Calculated properties

La₅Y₃O₁₂ (space group I2₁2₁2₁) by HSE06 hybrid DFT => cell volume V (80 atoms) 1355 Å³, volume per atom 16.94 Å³